Simulation summary

## Ti3CN2 (Immm)
PET-OMAD-S (machine-learned potential) results
conventional cell volume: 113.5 Å³
number of formula units Z: 2

## Ca2RhZn6 (R-3m)
DFT (r2SCAN) results
conventional cell volume (hexagonal axes): 954.2 Å³
number of formula units Z: 6

## ZnTe
DFT-PBEsol results
conventional cell volume: 223.3 Å³
number of formula units Z: 4
volume per atom: 27.91 Å³

## Ti2CoGe (Pmc2_1)
DFT (r2SCAN) results
conventional cell volume (8 atoms): 117.9 Å³
volume per atom: 14.74 Å³